Simulation summary

With r2SCAN+rVV10, we obtain for C8H8O3S (P21/c) a mean Bader charge (C) of 0.06 e, a mean Bader charge (H) of 0.10 e, a mean Bader charge (O) of -1.32 e and a mean Bader charge (S) of 2.62 e.
With DFT-r2SCAN, we obtain for ScHf2Zr3N6 (C2/m) a mean Bader charge (Sc) of 1.78 e, a mean Bader charge (Hf) of 2.15 e, a mean Bader charge (Zr) of 1.93 e and a mean Bader charge (N) of -1.98 e.
With DFT-r2SCAN, we obtain for Ca2Ru2Zn15 (R-3m) a mean Bader charge (Ca) of 1.38 e, a mean Bader charge (Ru) of -0.51 e and a mean Bader charge (Zn) of -0.12 e.
With r2SCAN+rVV10, we obtain for C3H14FGe2InN2O7 (P-1) a mean Bader charge (N) of -1.18 e, a mean Bader charge (H) of 0.32 e, a mean Bader charge (In) of 1.97 e, a mean Bader charge (Ge) of 2.50 e, a mean Bader charge (C) of 0.21 e and a mean Bader charge (O) of -1.28 e.
With DFT-r2SCAN, we obtain for Ta2Nb3C4 (C2/m) a mean Bader charge (Ta) of 1.38 e, a mean Bader charge (Nb) of 1.64 e and a mean Bader charge (C) of -1.92 e.
With DFT-r2SCAN, we obtain for μ-Nb6Fe7 (R-3m) a mean Bader charge (Nb) of 0.57 e and a mean Bader charge (Fe) of -0.49 e.
With DFT-r2SCAN, we obtain for Y2Rh3PtGe4 (P-4m2) a mean Bader charge (Y) of 1.79 e, a mean Bader charge (Rh) of -0.96 e, a mean Bader charge (Pt) of -1.00 e and a mean Bader charge (Ge) of 0.07 e.
Calculations on Cu9S5 (R-3m) with DFT-r2SCAN yield a mean Bader charge (Cu) of 0.49 e and a mean Bader charge (S) of -0.89 e.
Calculations on ZrTa2N4 (Cmcm) with DFT-r2SCAN yield a mean Bader charge (Zr) of 2.27 e, a mean Bader charge (Ta) of 2.36 e and a mean Bader charge (N) of -1.75 e.
Calculations on CsCdCo2Cl8 (P-1) with r2SCAN+U+rVV10 yield a mean Bader charge (Cs) of 0.88 e, a mean Bader charge (Cd) of 1.25 e, a mean Bader charge (Co) of 1.30 e and a mean Bader charge (Cl) of -0.59 e.
Calculations on Dy3BeCrS7 (P63) with DFT-r2SCAN yield a mean Bader charge (Dy) of 1.97 e, a mean Bader charge (Be) of 1.68 e, a mean Bader charge (Cr) of 1.35 e and a mean Bader charge (S) of -1.28 e.
With DFT-r2SCAN, we obtain for Sr3Cu2Ga9 (Immm) a mean Bader charge (Sr) of 1.31 e, a mean Bader charge (Cu) of -0.27 e and a mean Bader charge (Ga) of -0.37 e.